Calculated properties

With SevenNet-l3i5 (machine-learned potential), we obtain for CuAg₂SbTe₄ (I4̄2m, No. 121) a Voigt–Reuss–Hill shear modulus of 9.28 GPa, a polycrystalline Young's modulus (Hill) of 25.61 GPa, an elastic stiffness coefficient c11 of 42.20 GPa, an elastic stiffness coefficient c12 of 31.53 GPa, an elastic stiffness coefficient c13 of 32.12 GPa and an elastic stiffness coefficient c33 of 45.45 GPa. Calculations on TiMnRhGe (F-43m) (+1.6% biaxial strain in the (001) plane, other dimensions held) with hybrid DFT (HSE06) (remark: without LO-TO splitting) yield a highest Γ-point phonon frequency of 276 cm^-1. Calculations on the (0001) face of Zn₃Ta (P6₃/mmc, No. 194) (d_slab = 15.5 Å) with r2SCAN+SOC yield a density of states within about 0.2 eV of the Fermi energy of 0.489 states/eV per atom. Calculations on InRu₆Ta₅ (P2/m, No. 10) with DFT (r2SCAN) yield a colour parameter L* of 78, an a* coordinate in CIELAB color space of 0.00, a colour coordinate b* of -1 and a CIELAB chroma C* of 1. With DFT (r2SCAN), we obtain for Pt₂Mg₄La (P4₂/mnm, No. 136) a shortest Mg–Pt bond length of 2.72 angstrom and a shortest La–Pt bond length of 3.10 angstrom. With MACE-MPA-0 (machine-learned potential), we obtain for Y₃Se₂S₂ (C2/m, No. 12) a K_0 of 51 GPa. With DFT (r2SCAN), we obtain for MgBiCaO₄ (Imma, No. 74) a (ρλ)_max (worst transport axis) of 99.7 ×10⁻¹⁶ Ω m². Calculations on In₃LiK₂I₆ (C2/m, No. 12) with r2SCAN+rVV10 yield an energy above hull (E_hull) of 57 meV atom⁻¹, an atomisation energy per atom of 2.67 eV per atom, a density ρ of 4.20 g/cm^3 and a formation energy with SOC of -0.981 eV per atom. With DFT (r2SCAN), we obtain for Ga₂Pd₂HfMg (P3̄m1, No. 164) a width of the hyperbolic region of 0.00 eV and an average interband ε₂ between 800 and 2500 nm of 20. Calculations on V₂AgO₅ (P1̄, No. 2) with r2SCAN+U yield a volume of 12 Å³/atom. Calculations on a random alloy of Ba₀.₃₁₂Sr₂.₆₈₈GeO (Pnma, No. 62) with r2SCAN+rVV10 yield an average Ba–O bond length of 2.67 angstrom and an average Sr–O bond length of 2.55 angstrom. Calculations on NpEr₃K₃S₈ (R3̄m, No. 166) with hybrid DFT (HSE06) (remark: 4f levels left out) yield a computed E_g of 3.0 eV.